Computed values

[r2SCAN+rVV10] (NH4)2B4O7·2H2O [Fdd2]: net magnetic moment μ = 0.0 Bohr magnetons per atom
[DFT (PBE)] chromium nitride (CrN) [P63mc]: net magnetic moment μ = 0.0 Bohr magnetons per atom
[r2SCAN+rVV10] orthorhombic Ca2Si [Pnma]: net magnetic moment μ = 0.0 Bohr magnetons per atom
[r2SCAN+rVV10] ordered K0.5Li0.5CoO2 [R-3m]: net magnetic moment μ = 0.0 Bohr magnetons per atom
[r2SCAN+rVV10] PdAsSe [P213]: net magnetic moment μ = 0.0 Bohr magnetons per atom
[r2SCAN meta-GGA] potassium bicarbonate (KHCO3) [P1]: net magnetic moment μ = 0.0 Bohr magnetons per atom
[r2SCAN meta-GGA] NiSrPF [P4/nmm]: net magnetic moment μ = 0.0 Bohr magnetons per atom
[r2SCAN+rVV10] TiCuS2 [R3m]: net magnetic moment μ = 0.0 Bohr magnetons per atom
[r2SCAN meta-GGA] Tl2CsCl6 [F-43m]: net magnetic moment μ = 0.1 Bohr magnetons per atom
[r2SCAN+D4] YPtAs [P63/mmc]: net magnetic moment μ = 0.0 Bohr magnetons per atom
[r2SCAN meta-GGA] sillimanite (Al2SiO5) [Pnma]: net magnetic moment μ = 0.0 Bohr magnetons per atom
[DFT (PBE)] lead selenide (PbSe) [P63/m]: net magnetic moment μ = 0.0 Bohr magnetons per atom